## Ag(100)/Ba4Ta2O9(0001) interface
r2SCAN+rVV10 results
remark: this method failed a lab check: work of separation
work of separation (WoS): 0.281 J/m²

## Ag6SiO8S (No. 141), neutral vacancy on the silicon sublattice (V_Si), Si-rich limit
r²SCAN results
formation energy before geometry optimization: 13.52 eV

## NiTi3O (No. 63)
r²SCAN results
real part ε_1 of the complex permittivity for 633 nm light: -2.7
ε_2 at 633 nm: 22

## Mn3NaO6 (No. 12), oxygen-site phosphorus (P_O) (site 1 of 2), sublattice concentration 1/18
r²SCAN results
cell parameter a: 4.968 Å
lattice parameter b: 8.568 Å
lattice parameter c: 6.238 Å
mean distance between the dopant and its 3 nearest neighbours: 2.299 Å
lattice volume change on a per-atom basis: 4.344 %

## La3CSb (No. 63)
r2SCAN+rVV10 results
ρλ product along the least favorable axis: 61.1 ×10⁻¹⁶ Ω m²

## PuNi3Cs2F12 (No. 12)
r2SCAN+U results
Pu local moment: 3.52 Bohr magnetons

## Fe2As2O7 (No. 14)
TASK results
N(E) within ~0.4 eV of E_F: 0.183 states/eV per atom
DOS spin polarization near E_F: -93.10 %
largest on-site spin moment: 3.797 Bohr magnetons

## ZnSr2O3 (No. 15), (1 0 -1) surface
r²SCAN results
surface energy σ: 0.74 J/m²

## ReB2/β-Ga2O3(-201) Schottky junction
r²SCAN results
interface energy: 0.81 J/m²

## CuLaS2 (No. 14), copper antisite on the lanthanum site (Cu_La), optimal growth conditions for forming the defect
r2SCAN with HSE06 band edges results
formation energy with the Fermi level at midgap: 0.93 eV

## NdGa2(10-11)/Ti2AlN(0001) interface
r2SCAN+rVV10 results
work of separation (WoS): 3.16 J/m²
shortest interatomic distance across the interface: 2.55 Å
ΔΦ (NdGa2 relative to Ti2AlN): -0.973 eV

## Al3FeY (No. 62)
r²SCAN results
remark: metallic, and in good metals electrons carry most of the heat
bulk-to-shear modulus ratio: 1.41
longitudinal wave velocity: 6.39 km/s
transverse sound velocity: 3.86 km/s
average sound velocity: 4.27 km/s
Debye temperature: 485 K
κ_L,min: 1.1 W/m-K

## AgLa2Si3 (No. 187)
LDA results
N(E) within ~0.2 eV of E_F: 0.597 states/eV per atom

## SrPdCuAl5 (Imm2)
r²SCAN results
remark: metallic, and in good metals electrons carry most of the heat
bulk-to-shear modulus ratio: 1.48
longitudinal wave velocity: 5.99 km/s
transverse sound velocity: 3.57 km/s
average sound velocity: 3.95 km/s
Debye temperature: 446 K
κ_L,min: 1.0 W/m-K

## IrSbTe (No. 198), (111) plane strained biaxially by +1%
MACE-MPA-0+D3(BJ) (machine-learned potential) results
ΔE vs. the undeformed cell: 3.406 meV/atom
mean in-plane normal stress in the tension-positive convention: 2.436 GPa

## Bi5Rh6La3 (No. 59)
r²SCAN results
DOS at E_F: 0.56 per eV per atom

## Ir3CoTa2 (No. 166)
SevenNet-0 (machine-learned potential) results
min. optical phonon freq. at Γ (imag. as negative): -59.08 1/cm

## Pt6AuGa (P4/mmm)
r²SCAN results
density of states at the Fermi energy including spin-orbit interaction: 0.91 per eV per atom

## Zr4BiSbAs2 (P-6m2)
r²SCAN results
first-neighbor distance r(Zr–As): 2.68 Å
first-neighbor distance r(Zr–Sb): 2.97 Å
first-neighbor distance r(Zr–Bi): 3.03 Å

## Bi2ScSr2 (No. 72)
r2SCAN+rVV10 results
electron density-of-states effective mass: 0.43 m₀
effective density of states in the conduction band at 300 K: 7.2e+18 cm^-3
gap to the next-higher conduction band in the same spin channel: 0.05 eV
hole effective mass: 2.7 m₀
hole density-of-states effective mass: 4.8 m₀
effective density of states at the valence band edge at 300 K: 2.7e+20 cm^-3

## half-Heusler HfRhAs (F-43m)
SOGGA11 results
computed bandgap energy: 0.36 eV

## Ir2CaB2 (No. 70)
r2SCAN + spin-orbit coupling results
remark: The undoped crystal's own electrons and holes change the coefficient by 10 μV/K or more up to 10²¹ per cm³ at 300 K, up to 10²¹ at 600 K and up to 10²¹ at 900 K, and the second set's often at heavier doping and lower temperature too. Those values hang on the overlap, and on giving electrons and holes the same relaxation time. r2SCAN can close a real gap. HSE06 gives these bands no gap
undoped Seebeck coefficient at 300 K: 11 μV K⁻¹
undoped Seebeck coefficient at 600 K: 23 μV K⁻¹
undoped Seebeck coefficient at 900 K: 30 μV K⁻¹

## Sr3Pd3Al2 (Pnma)
r²SCAN results
DOS at E_F: 0.38 per eV per atom

## SnCoRh2 (No. 139)
r²SCAN results
rms vibrational amplitude of rhodium along a single axis at T = 0 K: 0.036 Å
rms vibrational amplitude of cobalt along a single axis at T = 0 K: 0.042 Å
rms vibrational amplitude of tin along a single axis at T = 0 K: 0.033 Å

## Cu4NbTi (No. 71)
r²SCAN results
L* value: 85
color coordinate a*: -4
CIELAB b* (+ yellow, − blue): 8
chroma in the CIE L*a*b* colour space: 9

## VNaSe2 (No. 166)
HSE results
computed bandgap energy: 0.82 eV

## Co2SnGe (P21/c)
PBEsol+DMFT at 600 K with a fixed double counting results
magnetic-ion share of the DMFT DOS at the gap edge where that share is smaller (0 if gapless or if a wide band sets the gap): 0.00 %

## CoK2Cl4 (No. 14)
r2SCAN+U+rVV10 results
bulk-to-shear modulus ratio: 2.34
longitudinal wave velocity: 3.53 km/s
transverse sound velocity: 1.84 km/s
average sound velocity: 2.06 km/s
Debye temperature: 204 K
κ_L,min: 0.44 W/m-K

## Sc6Sb2As3Te (C2/m), neutral Sb vacancy, 36-atom cell, from the pure elements
HSE results
remark: doubtful: it includes the strain energy of another functional's geometry
defect formation enthalpy ΔH_f: 3.08 eV

## β-NaFeO2-type InLiS2
r²SCAN results
5s-projected electron count per In site in the occupied bands: 0.9
centroid of the occupied In 5s PDOS (E_VBM = 0): -5.62 eV
5p-projected electron count per In site in the occupied bands: 1.5
3p-projected electron count per S site in the occupied bands: 4.9
centroid of the occupied S 3p PDOS (E_VBM = 0): -1.50 eV

## K2CdSbS4H (No. 2)
r2SCAN+rVV10 results
vibrational free energy F_vib at T = 50 K: 48 meV/atom
vibrational free energy F_vib at T = 100 K: 43 meV/atom
vibrational free energy F_vib at T = 200 K: 21 meV/atom
vibrational free energy F_vib at T = 298 K: -10 meV/atom
vibrational free energy F_vib at T = 600 K: -148 meV/atom
vibrational free energy F_vib at T = 1000 K: -388 meV/atom

## Zr6C4As (No. 63)
r²SCAN results
plasma energy ħω_p: 2.50 eV
RMS Fermi velocity: 4.57 ×10⁵ m/s
resistivity–mean free path product (ρλ): 37.3 ×10⁻¹⁶ Ω m²
plasma frequency along the direction where it is lowest: 1.44 eV
maximum Drude plasma frequency: 2.91 eV
product of resistivity and electron mean free path along the most favourable axis: 27.0 ×10⁻¹⁶ Ω m²